Simulation summary

Compound & Space group & Case & Functional & Result \\
\hline
Ta$_4$AuSiC$_2$ & #187 & (11-20) surface plane, 6.3 Å film & SOGGA & average DOS within approximately ±0.2 eV of the Fermi level 0.493 states/eV per atom \\
manganese metal & #194 & (0001) surface plane, 9.9 Å film & vdW-DF2 & average DOS within approximately ±0.2 eV of the Fermi level 1.157 states/eV per atom \\
NiS2 & - & (100) film, about 9 Å thick, with O for the outermost S & SOGGA & average DOS within approximately ±0.2 eV of the Fermi level 0.626 states/eV per atom \\
LaRuAl & #12 & - & HSE06 hybrid DFT & average DOS within approximately ±0.2 eV of the Fermi level 0.444 states/eV per atom \\
LaRu$_2$Ge$_2$ & #139 & - & r2SCAN meta-GGA & average DOS within approximately ±0.2 eV of the Fermi level 0.405 states/eV per atom \\
PtPd$_8$As$_2$ & #12 & (110) surface plane, 7.7 Å film & HSE06 hybrid DFT & average DOS within approximately ±0.2 eV of the Fermi level 0.375 states/eV per atom \\
Hf$_2$TiTe$_6$ & #164 & +1% biaxial strain in the (0001) plane & r²SCAN+D3(BJ) & average DOS within approximately ±0.2 eV of the Fermi level 0.280 states/eV per atom; strain energy per atom 1.868 meV per atom; average in-plane normal stress (+ tensile, − compressive) 0.930 GPa \\
dichromium nitride & #136 & - & HSE06 hybrid DFT & average DOS within approximately ±0.2 eV of the Fermi level 0.662 states/eV per atom \\
LaPt$_3$ & #221 & - & r2SCAN meta-GGA & average DOS within approximately ±0.2 eV of the Fermi level 0.569 states/eV per atom; polarization-averaged intraband plasma energy 5.185 eV; orientationally averaged ρλ figure of merit 12.97 10⁻¹⁶ Ω m² \\
Ti$_3$InN & #47 & - & DFT-LDA & average DOS within approximately ±0.2 eV of the Fermi level 0.757 states/eV per atom \\
Ti3Ru2 & P4/mmm & (110) surface, 8.6 Å film & HSE12 & average DOS within approximately ±0.2 eV of the Fermi level 0.453 states/eV per atom \\
pentacopper silicide & #189 & - & DFT (PBEsol) & average DOS within approximately ±0.2 eV of the Fermi level 0.315 states/eV per atom \\
BaAg$_2$GeSi & #107 & - & PBEsol+SOC & average DOS within approximately ±0.2 eV of the Fermi level 0.362 states/eV per atom \\
Sc$_2$Rh$_4$ZnGe & #166 & - & DFT (PBEsol) & average DOS within approximately ±0.2 eV of the Fermi level 0.144 states/eV per atom; G$_{VRH}$ 83.93 GPa; aggregate Young's modulus Y (VRH) 218.6 GPa; elastic constant C$_{11}$ 300.4 GPa; elastic constant C$_{12}$ 129.7 GPa; elastic constant C$_{13}$ 122.5 GPa \\
cubic niobium monocarbide & - & - & DFT (PBEsol) & average DOS within approximately ±0.2 eV of the Fermi level 0.359 states/eV per atom; average v$_F$ 8.190 10⁵ m/s \\
HfPtSe$_2$Te$_2$ & #8 & 2D slab, 2 layers & DFT-LDA & average DOS within approximately ±0.2 eV of the Fermi level 0.187 states/eV per atom \\
Sr$_3$In$_4$Ge$_2$ & #12 & - & DFT (PBEsol) & average DOS within approximately ±0.2 eV of the Fermi level 0.241 states/eV per atom; G$_{VRH}$ 26.20 GPa; aggregate Young's modulus Y (VRH) 64.88 GPa; Poisson's ratio (Hill) 0.238; speed of sound (longitudinal, polycrystalline) 3.618 km/s; aggregate shear-wave velocity V$_S$ 2.122 km/s \\
ε-Hf$_3$N$_2$ & - & - & HISS & average DOS within approximately ±0.2 eV of the Fermi level 0.183 states/eV per atom \\
TiPtSSe$_3$ & #6 & +0.75% biaxial strain in the (100) plane & DFT-LDA & average DOS within approximately ±0.2 eV of the Fermi level 0.091 states/eV per atom \\
CdZr$_2$N & #166 & on the lattice of MgZr2N & HISS & average DOS within approximately ±0.2 eV of the Fermi level 0.410 states/eV per atom; average v$_F$ 4.721 10⁵ m/s \\
Ti$_3$NbNi$_2$ & #123 & - & DFT (PBEsol) & average DOS within approximately ±0.2 eV of the Fermi level 1.281 states/eV per atom; elastic constant C$_{11}$ 178.8 GPa; elastic constant C$_{12}$ 185.6 GPa; elastic constant C$_{13}$ 129.8 GPa; elastic constant C$_{33}$ 185.3 GPa; elastic constant C$_{44}$ 51.90 GPa \\
TaNbZn6 & P4/mmm & - & HSE06 hybrid DFT & average DOS within approximately ±0.2 eV of the Fermi level 0.277 states/eV per atom \\
InPdAu$_6$ & #139 & - & r2SCAN meta-GGA & average DOS within approximately ±0.2 eV of the Fermi level 0.295 states/eV per atom \\
VIr2Co & Pmmn & - & WC & average DOS within approximately ±0.2 eV of the Fermi level 0.832 states/eV per atom \\